Compound & Symmetry & System & Method & Remark & Result \\
\hline
La$_4$CoNi & P2$_1$/m, #11 & - & DFT-r2SCAN & - & unscreened Drude plasma energy 2.19 eV; lowest bare plasma energy over all polarisations 1.40 eV; lowest volume plasmon energy E$_p$ 10.82 eV; Q$_{LSP}$ (−ε′/ε″) at 633 nm 0.20; total solar absorptance of an opaque surface 39 %; daylight transmittance of a 10 nm film 22 % \\
Cs$_2$CeSc$_2$Se$_6$ & C2/m, #12 & - & r2SCAN+rVV10 & - & hole eff. mass (a direction) 0.69 m₀; hole effective mass along the b axis 0.90 m₀ \\
SrCrN$_2$ & P2$_1$/c, #14 & - & DFT-r2SCAN & - & calculated smallest direct gap 0.20 eV \\
Ag$_2$CdSiS$_2$Se$_2$ & Fmm2, #42 & - & PET-OMat-S (machine-learned potential) & - & minimum optical phonon frequency ω$_{min}$ at the Γ point (imaginary modes negative) 32.39 cm⁻¹ \\
Yb$_3$Si$_5$/ZnTe (001) Schottky junction & - & - & r2SCAN with HSE06 band edges & this method failed a lab check: a barrier's change between two contacts on one III–V crystal; this method failed a lab check: a barrier's change between two nitrides or other such compounds on Si or Ge & n-SBH 0.80 eV; p-SBH 1.16 eV \\
NbSI$_3$ & C2, #5 & - & r2SCAN+D4 & - & net magnetic moment μ 0.00 μ_B/atom \\
C$_6$H$_5$ClN$_6$ & Pc, #7 & - & r2SCAN+rVV10 & - & m$_e$*[100] 1.4 m₀; electron effective mass along the c axis 20 m₀; m$_e$* along b 49 m₀ \\
Ba$_3$Sc(CO$_3$)F$_7$ & Cmcm, #63 & substitutional sulfur on the fluorine site (SF), Wyckoff site 16h, x = 0.12, y = 0.24, z = 0.5 & r2SCAN with HSE06 band edges & further charges may be stable & (3+/2+) thermodynamic transition level above the valence band edge 1.19 eV; (3+/2+) thermodynamic transition level below the conduction band edge 5.96 eV; (2+/+) thermodynamic transition level above the valence band edge 1.49 eV; (2+/+) thermodynamic transition level below the conduction band edge 5.66 eV; (+/0) thermodynamic transition level above the valence band edge 2.00 eV; (+/0) thermodynamic transition level below the conduction band edge 5.15 eV \\
Ti$_7$Nb$_3$Ga$_3$Sb$_3$ & P$\bar{6}$2m, #189 & - & DFT-r2SCAN & - & magnitude of the Ga quadrupole coupling constant 40.7 MHz; frequency of the uppermost Ga NQR line 21.1 MHz; principal component of the electric field gradient at the antimony site -12.7 ×10²¹ V/m²; Sb quadrupolar asymmetry parameter η$_Q$ 0.46; magnitude of the Sb quadrupole coupling constant 167 MHz; frequency of the uppermost Sb NQR line 48.1 MHz \\
Sr$_2$CeO$_4$ & Pbam, #55 & at a temperature of 300 K & DFT-r2SCAN & - & phononic part of the thermal conductivity for heat flow along the crystallographic a axis 5.5 W/(m·K); b-direction phonon thermal conductivity k$_{ph}$ 5.2 W/(m·K); κ$_L$ along c 8.1 W/(m·K) \\
Zr$_2$V$_3$Al & R$\bar{3}$m, #166 & - & SevenNet-0 (machine-learned potential) & without LO-TO splitting & highest phonon wavenumber at q = 0 (without LO–TO splitting) 297 cm⁻¹ \\
Sc$_4$Se$_3$SCl$_4$ & Fmm2, #42 & - & HSE06+D3(BJ) & - & minimum optical phonon frequency ω$_{min}$ at the Γ point (imaginary modes negative) 83.13 cm⁻¹ \\
film of cubic SrZrO$_3$ (110) on AlInAs$_2$ (100) [zincblende (110)] & - & - & r2SCAN+rVV10 with HSE06 band edges & - & band offset VBM(film) − VBM(substrate) -3.38 eV; band offset CBM(film) − CBM(substrate) 0.07 eV \\
Mn$_7$ZnN$_2$ & P4/mmm, #123 & (101) surface plane, Mn (out of Mn$_2$N) termination above 2 Mn and, on the other side, MnN (out of Mn$_2$N) termination above MnZn, Mn$_2$N and 2 Mn & DFT-r2SCAN & - & surface energy averaged over both terminations 1.74 J/m^2; mean tensile surface stress τ (in-plane average) 1.3 N/m \\
La$_3$RhAl$_3$Si$_2$ & P$\bar{6}$2m, #189 & - & DFT-r2SCAN & - & real permittivity ε′ at 633 nm 9.3; optical dielectric constant (imaginary part, 633 nm) 26 \\
Ag$_2$PdO$_2$ & Immm, #71 & - & HSE06 + SOC & - & intrinsic Seebeck coefficient at 600 K with DOS scattering -814 uV/K; intrinsic Seebeck coefficient at 900 K with DOS scattering -574 uV/K \\
PdAu5Zn2 & Pbam & - & DFT-r2SCAN & - & partial DOS of Pd 4d states at E$_F$ per eV and Pd atom 0.31; partial DOS of Au 5d states at E$_F$ per eV and Au atom 0.12; partial DOS of Zn 3d states at E$_F$ per eV and Zn atom 0.003 \\
YPdAuIn & F$\bar{4}$3m, #216 & - & DFT-r2SCAN & - & modulus of rigidity 20.6 GPa; Young's modulus (Y) 58.0 GPa; Poisson's ratio ν 0.41; mass density 10.5 g cm⁻³; modulus of hydrostatic compression 107 GPa; A$_U$ 0.03 \\
NaAgSiF$_6$ & P2$_1$/c, #14 & - & DFT-r2SCAN & - & calculated smallest direct gap 3.89 eV \\
NdCuOSe & P4/nmm, #129 & - & r2SCAN shifted to the HSE06 gap & - & RI (long-wavelength limit) 2.58; ε$_∞$ 6.66; refractive index n (λ = 589 nm) 2.76; zero-frequency electronic birefringence Δn(0) 0.109; birefringence at 589 nm 0.158; photon energy hν at the 1 per micron onset of direct absorption 2.60 eV \\
WMoSn & I4/mmm, #139 & biaxially strained by -1% in the (001) plane & DFT-HSE06 & - & cell volume per atom 18.2 A^3/atom \\
La$_2$CoNiCu$_2$Si$_4$ & P2$_1$/m, #11 & 2/2 SL & DFT-r2SCAN & - & mass density 6.407 g cm⁻³; average nearest-neighbor distance ⟨d$_{NN}$⟩ 2.517 Å; cell length a 8.236 Å; b-axis length 4.114 Å; c lattice constant 9.713 Å; conventional unit cell angle β 90.04 ° \\
Sc$_2$AsSe & Pmmn, #59 & - & DFT-r2SCAN & - & enthalpy of formation -1.76 eV/atom \\
Rb$_2$TlSb$_2$ & C2/m, #12 & - & r2SCAN+rVV10 & - & calculated band-gap energy 0.00 eV \\
Zr$_4$ZnC$_2$S & P$\bar{6}$m2, #187 & - & DFT-r2SCAN & - & interband contribution to ε$_2$ at 3 eV 11; interband contribution to ε$_2$ at 5 eV 7.9 \\
film of AlInP$_2$ (001) [zincblende (100)] on t-ZrO$_2$ (001) & - & - & r2SCAN+rVV10 with HSE06 band edges & - & band offset VBM(film) − VBM(substrate) 3.70 eV; band offset CBM(film) − CBM(substrate) 0.19 eV \\
Ag$_3$SnTe$_4$ & I$\bar{4}$2m, #121 & - & r2SCAN+rVV10 & - & unscreened Drude plasma energy 2.78 eV; lowest bare plasma energy over all polarisations 2.72 eV; lowest volume plasmon energy E$_p$ 13.18 eV; total solar absorptance of an opaque surface 70 %; daylight transmittance of a 10 nm film 66 %; hyperbolic window width 0.00 eV \\
NaAgSnTe$_2$ & Pnma, #62 & - & GLLB-SC & - & calculated ΔE$_g$ (smallest vertical gap minus band gap, GLLB-SC) 0.19 eV \\
YZr$_2$ & Cmcm, #63 & - & DFT-r2SCAN & metallic, and in good metals electrons carry most of the heat & K/μ 2.00; speed of sound (longitudinal) 4.48 km s⁻¹; S-wave velocity V$_S$ 2.45 km s⁻¹; mean acoustic wave velocity 2.74 km s⁻¹; θ$_D$ 274 K; lower limit of lattice thermal conductivity 0.59 W/(m·K) \\
LuMnSi & Pnma, #62 & - & DFT-r2SCAN & - & mean Lu Bader volume 15.0 Å3; mean Mn Bader volume 15.3 Å3; mean Si Bader volume 23.3 Å3 \\
BeZnGeTe$_4$ & I$\bar{4}$, #82 & - & PET-MAD-S 1.6 (machine-learned potential) & - & enthalpy of formation -0.31 eV/atom \\
K2Co(SeO4)2·2H2O & P-1 & - & r2SCAN+U & - & nearest-neighbour H–O distance 0.98 Å; nearest-neighbour Se–O distance 1.63 Å; nearest-neighbour Co–O distance 2.09 Å; nearest-neighbour K–O distance 2.73 Å \\